formula & space group & method & remark & magnetic moment [μB per formula unit] \\
\hline
BaN₄ & Fmmm & DFT (r2SCAN) & - & 0.00 \\
Rb₂MnSe₂ & Ibam & PBEsol+U & other calculations of this phase find no net moment & 5.0 \\
RbBa₂IrO₄ & I4/mmm & DFT (r2SCAN) & - & 0.00 \\
Ti₃VO₆ & Pm & DFT (PBEsol) & - & 0.12 \\
Mg₁₅ZnS₁₆ & P4̄2m & DFT (r2SCAN) & - & 0.00 \\
lanthanum monohydride & P4₂/mmc & r2SCAN+rVV10 & - & 0.00 \\
Sm₂YCuO₅ & P6̄m2 & DFT (r2SCAN) & 4f moments left out & 0.00 \\
Cs2Ta2Te3Se3 & C2 & r2SCAN+rVV10 & - & 0.00 \\
NiAs-type chromium antimonide & - & optB88-vdW & other calculations of this phase find no net moment & 2.74 \\
Mg₃Cd₅Hf₄O₁₆ & C2 & r2SCAN+rVV10 & - & 0.00 \\
AgCu₂SbSe₄ & I4̄2m & hybrid DFT (HSE06) & - & 0.00 \\
CsPt₄Si₄ & I4/m & DFT (r2SCAN) & - & 0.00 \\